According to the study of doping limits (r2SCAN+rVV10, against HSE06's band edges), monoclinic PtSeO3 in P2_1/m has a p-type Fermi level limit above E_v of -0.69 eV and an E_C − E_F at the n-type doping limit of 1.45 eV.
According to the study of doping limits (r2SCAN+rVV10, against HSE06's band edges), Ga12SbAs2P9 in Cm has a p-type Fermi level limit above E_v of -1.23 eV and an E_C − E_F at the n-type doping limit of 0.08 eV.
According to the study of doping limits (r2SCAN, against HSE06's band edges), rhombohedral ordered Sn0.5Ge0.5Se in R3m has a p-type Fermi level limit above E_v of -0.38 eV and an E_C − E_F at the n-type doping limit of 0.45 eV.
According to the study of doping limits (r2SCAN, against HSE06's band edges), orthorhombic CuAlTeSe in I2_12_12_1 has a p-type Fermi level limit above E_v of -0.09 eV and an E_C − E_F at the n-type doping limit of 0.892 eV.